{"formula": "rubidium lanthanum plutonium oxide (Rb₃La₃PuO₈)", "sg": "R3̄m", "xc": "DFT (r2SCAN)", "saturation magnetisation μ_0M_s [T]": 0.15}
{"formula": "intermetallic LaZr₂Ga₂", "sg": "I4/mmm", "xc": "DFT (r2SCAN)", "saturation magnetisation μ_0M_s [T]": 0.18, "spin polarization at the Fermi level [%]": 6}
{"formula": "manganese indium bromide (MnIn₅Br₈)", "sg": "R3m", "xc": "r2SCAN+U+rVV10", "saturation magnetisation μ_0M_s [T]": 0.095}
{"formula": "cesium sodium uranium telluride (Cs₃NaU₂Te₆)", "sg": "C2/m", "xc": "r2SCAN+rVV10", "saturation magnetisation μ_0M_s [T]": 0.097, "spin polarization at the Fermi level [%]": 100}
{"formula": "CaNi4Zn", "sg": "F-43m", "xc": "DFT (r2SCAN)", "saturation magnetisation μ_0M_s [T]": 0.22, "spin polarization at the Fermi level [%]": -75}
{"formula": "barium rhodium fluoride (BaRhF₆)", "sg": "R3̄", "xc": "DFT (r2SCAN)", "saturation magnetisation μ_0M_s [T]": 0.10}
{"formula": "CsV₃O(PO₄)(P₂O₇)₂", "sg": "Cm", "xc": "r2SCAN+U", "saturation magnetisation μ_0M_s [T]": 0.089}
{"formula": "LaZn3Ti4O12", "sg": "Im-3", "xc": "r2SCAN+U", "saturation magnetisation μ_0M_s [T]": 0.055, "spin polarization at the Fermi level [%]": 100}
{"formula": "cerium nickel arsenide (CeNiAs)", "sg": "P6̄m2", "xc": "DFT (r2SCAN)", "saturation magnetisation μ_0M_s [T]": 0.20}
{"formula": "europium nickel silicide (Eu₂Ni₂Si)", "sg": "Immm", "xc": "DFT (r2SCAN)", "saturation magnetisation μ_0M_s [T]": 1.68, "spin polarization at the Fermi level [%]": 37}
{"formula": "Cs₅RbZnFeO₅", "sg": "Cm", "xc": "r2SCAN+U", "saturation magnetisation μ_0M_s [T]": 0.14}
{"formula": "yttrium iron chromium oxide (Y₂FeCrO₆)", "sg": "P2₁/c", "xc": "r2SCAN+U", "saturation magnetisation μ_0M_s [T]": 0.21}
{"formula": "sodium lanthanum plutonium telluride (Na₃LaPu₂Te₆)", "sg": "C2/m", "xc": "r2SCAN+rVV10", "saturation magnetisation μ_0M_s [T]": 0.29}
{"formula": "nickel vanadium oxide (NiV₃O₈)", "sg": "P1", "xc": "r2SCAN+U", "saturation magnetisation μ_0M_s [T]": 0.26}
{"formula": "intermetallic LaAg", "sg": "Cmcm", "xc": "DFT (r2SCAN)", "saturation magnetisation μ_0M_s [T]": 0.035, "spin polarization at the Fermi level [%]": 13}
{"formula": "manganese iron germanide (MnFe₆Ge)", "sg": "P6̄m2", "xc": "DFT (r2SCAN)", "saturation magnetisation μ_0M_s [T]": 1.24, "spin polarization at the Fermi level [%]": -7}